With DFT-PBEsol, we obtain for Sc3InGa2N6 (P3m1) a cell volume V of 129.5 Å³ and a number of formula units Z of 1. With DFT-r2SCAN, we obtain for ScAlGe2 (P4/mmm) a unit-cell volume of 70.16 Å³ and a number of formula units Z of 1. Calculations on Ba2Zn3Sn (P6/mmm) with DFT-r2SCAN yield a unit-cell volume (12 atoms) of 364.1 Å³. With r2SCAN+rVV10, we obtain for the uranium titanium selenide U2TiSe6 (C2/m) a unit-cell volume of 502.7 Å³ and a number of formula units Z of 2. Calculations on RbMoO2(AsO4) (Fddd) with DFT-HSE06 yield a conventional cell volume of 2360 Å³, a number of atoms in the cell of 144 and a volume per atom of 16.39 Å³. Calculations on the sodium lutetium silver oxide Na3Lu5Ag2O10 (R-3m) with DFT-r2SCAN yield a unit cell volume (hexagonal axes, 60 atoms) of 846.6 Å³. Calculations on Ge7SeTe6 (R3) with PET-MAD-S 1.6 (machine-learned potential) yield a unit-cell volume (hexagonal axes) of 1151 Å³, a number of atoms in the cell of 42 and a volume per atom of 27.40 Å³. With SevenNet-l3i5 (machine-learned potential), we obtain for PbBiSe2F (P4/nmm) a unit cell volume (Z = 2) of 259.1 Å³ and a volume per atom of 25.91 Å³. Calculations on La2Ag4ZnIn3 intermetallic (Amm2) with DFT-r2SCAN yield a cell volume V of 474.1 Å³ and a number of formula units Z of 2. Calculations on the hafnium niobium nitride HfNbN2 (P-6m2) with PET-OMAD-S (machine-learned potential) yield a unit cell volume of 43.54 Å³ and a number of atoms in the cell of 4. With rMS-RPBEl, we obtain for LiAgCu intermetallic (P3m1) a volume of the conventional unit cell of 43.83 Å³, a number of formula units Z of 1 and a volume per atom of 14.61 Å³. With r2SCAN+U, we obtain for the yttrium cobalt iron oxide Y3Co3Fe2O12 (Ia-3d) a conventional cell volume of 1883 Å³ and a number of atoms in the cell of 160. Calculations on ordered GaSb0.75P0.25 (P-43m) with r2SCAN+rVV10 yield a unit cell volume (8 atoms) of 209.2 Å³. Calculations on NaFeTi3O8 (Cm) with r2SCAN+U yield a conventional cell volume of 291.2 Å³ and a number of atoms in the cell of 26. With DFT-r2SCAN, we obtain for the molybdenum ruthenium germanide MoRuGe2 (P2_1) a unit cell volume of 118.5 Å³ and a number of atoms in the cell of 8. With PET-MAD-S 1.6 (machine-learned potential), we obtain for SrAs2O6 (P-31m) a unit-cell volume (Z = 1) of 112.2 Å³. Calculations on Cs3F2Cl (P-3m1) with SevenNet-0+D3(BJ) (machine-learned potential) yield a volume of the conventional unit cell (6 atoms) of 190.1 Å³. With r2SCAN+rVV10, we obtain for the potassium tin arsenide K2SnAs2 (Ibam) a unit cell volume (20 atoms) of 662.6 Å³. With DFT-PBEsol, we obtain for the zirconium titanium nitride ZrTiN2 (Pmmn) a cell volume V of 84.97 Å³ and a number of formula units Z of 2. With BLYP, we obtain for the yttrium zinc germanide Y4ZnGe3 (P4/mmm) a cell volume (Z = 1) of 191.6 Å³. With SevenNet-0 (machine-learned potential), we obtain for the barium hafnium arsenide BaHfAs2 (R-3m) a cell volume V (hexagonal axes) of 327.5 Å³ and a number of atoms in the cell of 12. With DFT-r2SCAN, we obtain for trinickel disulfide (Ni3S2) (Cmcm) a unit cell volume of 240.2 Å³ and a number of formula units Z of 4. Calculations on the calcium silver silicide Ca9Ag4Si5 (P4/mmm) with DFT-r2SCAN yield a volume of the conventional unit cell of 500.6 Å³, a number of formula units Z of 1 and a volume per atom of 27.81 Å³. Calculations on the calcium cobalt arsenide CaCo2As2 (I4/mmm) with DFT-r2SCAN yield a unit cell volume of 162.0 Å³ and a number of atoms in the cell of 10.